Simulation summary

DFT-r2SCAN predicts that Ba1 Ge2 Pd1 [Pmmn] has a r2SCAN logarithmically averaged phonon energy ħω_log of 11.2 meV, a λ_L (clean limit, r2SCAN) of 59 nm, an intrinsic coherence length ξ_0 from r²SCAN of 5921 nm and a r2SCAN-calculated λ × mean-squared phonon energy of 75 meV².
DFT-r2SCAN gives Mg1 N5 Zr4 [I4/m] a r2SCAN logarithmically averaged phonon energy ħω_log of 33.7 meV, a λ_L (clean limit, r2SCAN) of 41 nm, an intrinsic coherence length ξ_0 from r²SCAN of 300 nm, a superconducting gap variation over the Fermi surface (r2SCAN) of 68 % and a r2SCAN-calculated λ × mean-squared phonon energy of 907 meV².